Calculated properties

tetragonal Cu<sub>2</sub>CdSnS<sub>4</sub> (001) on a cubic LaN (100) substrate / r2SCAN+rVV10 / separation work: 1.28 J/m^2 / closest atomic contact across the interface: 1.93 Å / interface dipole Δ: 1.45 eV
MnGaSi (Cmmm) / r2SCAN meta-GGA / enthalpy of formation: -0.14 eV per atom
rock-salt MgO (100) grown on rhombohedral GeSb<sub>2</sub>Te<sub>4</sub> (0001) / r2SCAN+rVV10 with HSE06 band edges / valence band offset ΔE<sub>v</sub> (positive if lower in GeSb<sub>2</sub>Te<sub>4</sub>): -1.73 eV
CF on GaTe / r2SCAN+rVV10 / E<sub>b</sub>: 12.1 meV/Å² / interfacial distance: 3.33 Å
KAgPtF<sub>6</sub> (P312) / r2SCAN-L / enthalpy of formation: -1.80 eV per atom
CNAS (Ca<sub>3</sub>Al<sub>3</sub>NbSi<sub>2</sub>O<sub>14</sub>) / r2SCAN meta-GGA / enthalpy of formation: -3.27 eV per atom
Ti<sub>6</sub>SnBi (Pm-3) / r2SCAN meta-GGA / C<sub>11</sub>: 205 GPa / C<sub>12</sub>: 59.4 GPa / C<sub>44</sub>: 48.0 GPa
MnAsS<sub>4</sub> (C2/m), magnetic moments in a 120° spiral / DFT-LDA / computed bandgap energy: 0.00 eV
La5InTe4 (I4/m) / r2SCAN+rVV10 / C<sub>11</sub>: 123 GPa / C<sub>12</sub>: 30.1 GPa / C<sub>13</sub>: 12.8 GPa / C<sub>33</sub>: 145 GPa / C<sub>44</sub>: 15.3 GPa / C<sub>66</sub>: 32.3 GPa
Na<sub>4</sub>TlY<sub>3</sub>O<sub>8</sub> (R-3m) / r2SCAN meta-GGA / O 2p orbital occupancy per atom: 5.0 / VBM-referenced center of mass of the occupied O 2p partial DOS: -1.29 eV
CuSO4 (I-4), on the lattice of AgSO4 / r2SCAN meta-GGA (remark: doubtful: the cells may be in different spin or electronic states, so their differences needn't come from the stated change) / lowest ω<sub>opt</sub>(Γ) (< 0 if imaginary): 131.7 cm⁻¹
La<sub>3</sub>Mg<sub>7</sub>Zn<sub>4</sub> (C2/m) / r2SCAN meta-GGA / La 5d orbital occupancy per atom: 3.1 / occupied La 5d band center relative to the Fermi level: -1.41 eV / La 4f orbital occupancy per atom: 0.1 / occupied La 4f band center relative to the Fermi level: -0.91 eV / Zn 3d orbital occupancy per atom: 10 / occupied Zn 3d band center relative to the Fermi level: -7.16 eV
Si<sub>0.5</sub>Ge<sub>0.5</sub>/Si(001) heterojunction with B on an interfacial Ge or Si site, sheet concentration of 0.84×10¹⁴ atoms/cm² / r2SCAN meta-GGA (remark: the alloy is an ordered stand-in) / solute segregation energy ΔE<sub>seg</sub> referenced to a bulk-like site in Si: -0.15 eV / segregation energy from bulk Si<sub>0.5</sub>Ge<sub>0.5</sub>: 0.05 eV
rutile TaO2 (P42/mnm) / r2SCAN meta-GGA (remark: has imaginary modes) / lowest phonon frequency ω<sub>min</sub> (imaginary shown as negative): -91 cm⁻¹
tetragonal InGaP<sub>2</sub> (112) [zincblende (110)] grown on tetragonal ZnSnP<sub>2</sub> (110), coincidence cell 3 / HSE06 hybrid DFT (remark: not checked against measurements) / valence band offset ΔE<sub>v</sub> (positive if lower in ZnSnP<sub>2</sub>): -0.04 eV / conduction band offset ΔE<sub>c</sub> (positive if lower in ZnSnP<sub>2</sub>): 0.04 eV
MnNi (P4/nmm) / r2SCAN meta-GGA / mass per unit volume: 7.78 g/cc / energy above the convex hull of competing phases: 131 meV per atom / cohesive energy of the solid: 4.10 eV per atom / N(E<sub>F</sub>): 0.26 per eV per atom
Rb<sub>2</sub>PbZnF<sub>6</sub> (Fm-3m) / vdW-DF / lowest ω<sub>opt</sub>(Γ) (< 0 if imaginary): -106.7 cm⁻¹
Zn<sub>2</sub>SiGePAs<sub>3</sub> (P1) / PET-OMat-S (machine-learned potential) / lowest ω<sub>opt</sub>(Γ) (< 0 if imaginary): 79.11 cm⁻¹
Rh(111) on HfO2(100) (polar orthorhombic hafnia structure) / r2SCAN+rVV10 / film–substrate separation: 1.64 Å
LaTiO3 (C2/m), (001) surface, 11.7 Å film / AM05 / E<sub>vac</sub> − E<sub>CBM</sub>: 1.35 eV
Cu<sub>2</sub>ZrTeSeS (C2/m), conduction electrons / HSE06 + SOC / Seebeck coefficient (1e+18 cm⁻³ doping, 900 K): 1 μV K⁻¹ / Seebeck coefficient (1e+19 cm⁻³ doping, 900 K): -400 μV K⁻¹ / Seebeck coefficient (1e+20 cm⁻³ doping, 900 K): -237 μV K⁻¹ / Seebeck coefficient (1e+21 cm⁻³ doping, 900 K): -74 μV K⁻¹
NaRhZrO<sub>4</sub> (Imma), missing Rh atom (VRh), Δμ at the growth limit of lowest defect ΔH<sub>f</sub> / r2SCAN with HSE06 band edges (remark: further charges may be stable) / defect formation energy at the valence band maximum (q = -2): 3.63 eV / defect formation energy at the valence band maximum (q = -3): 4.88 eV
Pd4In3 (R-3) / r2SCAN meta-GGA / enthalpy of formation: -0.56 eV per atom
K6CoF8 (R-3m) / HSE06 hybrid DFT / computed bandgap energy: 4.60 eV
MnSn<sub>3</sub>S<sub>6</sub> (P2<sub>1</sub>/m) / r2SCAN meta-GGA / magnetization M: 0.00 μ_B/atom
Ti<sub>2</sub>Pd<sub>4</sub>Cu<sub>3</sub> (C2/m) / r2SCAN meta-GGA / ρλ along the worst axis: 21.6 ×10⁻¹⁶ Ω m²
La4CuIn3 (P4/mmm) / r2SCAN meta-GGA / enthalpy of formation: -0.50 eV per atom
Sr3Ca4Sn3N2 (Cmmm) / r2SCAN meta-GGA / enthalpy of formation: -0.87 eV per atom
Al<sub>0.5</sub>Ga<sub>0.5</sub>N/In<sub>0.25</sub>Al<sub>0.75</sub>N heterojunction (substrate: GaN(0001)) / HSE06 + SOC / computed band gap of Al<sub>0.5</sub>Ga<sub>0.5</sub>N: 4.121 eV / computed band gap of In<sub>0.25</sub>Al<sub>0.75</sub>N: 3.569 eV
zirconium tin carbide MAX phase / r2SCAN meta-GGA / electrical resistivity at 300 K: 17.1 μΩ cm
Ag<sub>2</sub>AuBr<sub>6</sub> (P2<sub>1</sub>/c) / r2SCAN+rVV10 / N(E<sub>F</sub>) with SOC: 0.32 per eV per atom
MgFe<sub>4</sub>Al<sub>8</sub> (I4/mmm) / r2SCAN meta-GGA / hyperbolic window width: 0.00 eV / average imaginary part of the interband relative permittivity (800–2500 nm): 34